SnHgS in P2₁/m by r2SCAN + SOC (remark: The undoped crystal's own electrons and holes change the coefficient by 10 μV/K or more up to 10²⁰ per cm³ at 300 K, up to 10²⁰ at 600 K and up to 10²⁰ at 900 K, and the second set's often at heavier doping and lower temperature too. Those values hang on the overlap, and on giving electrons and holes the same relaxation time. r2SCAN can close a real gap. HSE06 gives these bands no gap) => ratio of electrical conductivity to relaxation time along the highest-conductivity axis at room temperature without doping 28 ×10¹⁸ per Ω m s, ratio of electrical conductivity to relaxation time along the highest-conductivity axis at 600 K without doping 39 ×10¹⁸ per Ω m s, ratio of electrical conductivity to relaxation time along the highest-conductivity axis at 900 K without doping 52 ×10¹⁸ per Ω m s, undoped electrical conductivity over relaxation time along the second principal axis at room temperature 10 ×10¹⁸ per Ω m s, undoped electrical conductivity over relaxation time along the second principal axis at 600 K 13 ×10¹⁸ per Ω m s, undoped electrical conductivity over relaxation time along the second principal axis at 900 K 18 ×10¹⁸ per Ω m s
HfCs₂S₃ in Cmcm, at a temperature of 300 K by r2SCAN+rVV10 => median group velocity v_g of the heat carriers in the most thermally resistive direction 1.2 km/s, median relaxation time of heat-carrying phonons along the lowest-κ direction 7.4 ps
In₂KRbO₂ in Cm by HSE06 hybrid DFT => theoretical smallest direct band-gap energy E_g,dir 1.68 eV, theoretical E_gap with SO coupling 1.03 eV
AgAlSeS in Cc by rev-vdW-DF2 => E_f -0.75 eV/atom